{"formula": "Ag₂Zr(PO₄)₂", "sg": "No. 147", "xc": "r2SCAN meta-GGA", "energy above hull [meV/atom]": 51, "cohesive energy [eV/atom]": 5.38, "density [g/cm³]": 4.45}
{"formula": "Na₄Ra₃P₄", "sg": "No. 71", "xc": "r2SCAN+rVV10", "energy above hull [meV/atom]": 0.0, "cohesive energy [eV/atom]": 2.99, "density [g/cm³]": 4.98, "formation energy with spin-orbit coupling [eV/atom]": -0.829}
{"formula": "Ag₇CoF₁₂", "sg": "No. 2", "xc": "r2SCAN+U", "energy above hull [meV/atom]": 8, "density [g/cm³]": 6.22}
{"formula": "SrAuF4", "sg": "I4/mcm", "xc": "r2SCAN meta-GGA", "energy above hull [meV/atom]": 56, "cohesive energy [eV/atom]": 4.09, "density [g/cm³]": 6.30, "formation energy with spin-orbit coupling [eV/atom]": -2.633}
{"formula": "K₃NaS₂", "sg": "No. 72", "xc": "r2SCAN+rVV10", "energy above hull [meV/atom]": 42, "cohesive energy [eV/atom]": 2.92, "density [g/cm³]": 1.96}
{"formula": "Cu₁₀Mn₂Fe₃Sn₅S₂₀", "sg": "No. 23", "experimental value": "Cu2Mn0.4Fe0.6SnS4 (alloy, tetragonal, I-42m): density = 4.422 g/cm³ (polycrystal, calculated from X-ray cell)", "xc": "r2SCAN meta-GGA", "energy above hull [meV/atom]": 16, "cohesive energy [eV/atom]": 3.90, "density [g/cm³]": 4.47, "formation energy with spin-orbit coupling [eV/atom]": -0.525}
{"formula": "Pa₆NpN₁₂", "sg": "No. 148", "xc": "r2SCAN meta-GGA", "energy above hull [meV/atom]": 0.0, "cohesive energy [eV/atom]": 7.18, "density [g/cm³]": 10.82, "formation energy with spin-orbit coupling [eV/atom]": -1.954}
{"formula": "Cs₂MgGeS₄", "sg": "No. 70", "xc": "r2SCAN+rVV10", "energy above hull [meV/atom]": 34, "cohesive energy [eV/atom]": 3.73, "density [g/cm³]": 3.27}
{"formula": "Sr₂Bi₂O₅", "sg": "No. 14", "experimental value": "Sr2Bi2O5 (phase not stated): density = 6.628 g/cm³ (from XRD lattice parameters)", "xc": "r2SCAN meta-GGA", "energy above hull [meV/atom]": 16, "cohesive energy [eV/atom]": 4.60, "density [g/cm³]": 7.24, "formation energy with spin-orbit coupling [eV/atom]": -2.030}
{"formula": "In₃(PO₄)₂", "sg": "No. 220", "experimental value": "In3(PO4)2 (cubic): density = 5.12 g/cm³ (calculated from X-ray cell)", "xc": "r2SCAN meta-GGA", "energy above hull [meV/atom]": 0.0, "cohesive energy [eV/atom]": 4.91, "density [g/cm³]": 5.10}
{"formula": "CaHCl₂", "sg": "No. 12", "xc": "r2SCAN+rVV10", "energy above hull [meV/atom]": 38, "cohesive energy [eV/atom]": 3.86, "density [g/cm³]": 2.04}
{"formula": "La2NbO5", "sg": "I4/m", "xc": "r2SCAN meta-GGA", "energy above hull [meV/atom]": 96, "cohesive energy [eV/atom]": 6.94, "density [g/cm³]": 5.99}
{"formula": "Cs₂RbPtO₂", "sg": "No. 58", "xc": "r2SCAN+rVV10", "energy above hull [meV/atom]": 20, "cohesive energy [eV/atom]": 3.44, "density [g/cm³]": 6.01, "formation energy with spin-orbit coupling [eV/atom]": -1.070}
{"formula": "K₄AmP₂S₈", "sg": "No. 72", "xc": "r2SCAN+rVV10", "energy above hull [meV/atom]": 28, "cohesive energy [eV/atom]": 3.77, "density [g/cm³]": 3.15, "formation energy with spin-orbit coupling [eV/atom]": -1.221}
{"formula": "K₃OsO₄(OH)₂", "sg": "No. 11", "xc": "r2SCAN meta-GGA", "energy above hull [meV/atom]": 0.0, "cohesive energy [eV/atom]": 4.18, "density [g/cm³]": 3.88, "formation energy with spin-orbit coupling [eV/atom]": -1.484}
{"formula": "P₂H", "sg": "No. 12", "experimental value": "P2H (phase not stated): density = 1.83 g/cm³ (292 K)", "xc": "r2SCAN+rVV10", "energy above hull [meV/atom]": 12, "cohesive energy [eV/atom]": 3.14, "density [g/cm³]": 2.07}
{"formula": "Na₂CoHfF₈", "sg": "No. 65", "xc": "r2SCAN+U", "energy above hull [meV/atom]": 73, "density [g/cm³]": 4.36, "formation energy with spin-orbit coupling [eV/atom]": -3.274}
{"formula": "AcNF", "sg": "No. 12", "xc": "r2SCAN meta-GGA", "energy above hull [meV/atom]": 53, "cohesive energy [eV/atom]": 5.69, "density [g/cm³]": 8.55, "formation energy with spin-orbit coupling [eV/atom]": -2.619}
{"formula": "Na5NpO4", "sg": "C2/m", "xc": "r2SCAN+U", "energy above hull [meV/atom]": 37, "density [g/cm³]": 4.07}
{"formula": "V(SH)S", "sg": "No. 11", "xc": "r2SCAN+rVV10", "energy above hull [meV/atom]": 19, "cohesive energy [eV/atom]": 4.19, "density [g/cm³]": 2.88}
{"formula": "C₁₅H₁₈N₂O₄S", "sg": "No. 2", "xc": "r2SCAN+rVV10", "energy above hull [meV/atom]": 157, "cohesive energy [eV/atom]": 4.83, "density [g/cm³]": 1.48}
{"formula": "LiBa₄AuO₆", "sg": "No. 63", "xc": "r2SCAN meta-GGA", "energy above hull [meV/atom]": 0.0, "cohesive energy [eV/atom]": 4.80, "density [g/cm³]": 6.58, "formation energy with spin-orbit coupling [eV/atom]": -2.297}
{"formula": "C₆H₁₂N₄OS", "sg": "No. 2", "xc": "r2SCAN+rVV10", "energy above hull [meV/atom]": 252, "cohesive energy [eV/atom]": 4.25, "density [g/cm³]": 1.47}
{"formula": "RbCO₂N₄", "sg": "No. 15", "xc": "r2SCAN meta-GGA", "energy above hull [meV/atom]": 682, "cohesive energy [eV/atom]": 4.32, "density [g/cm³]": 2.71}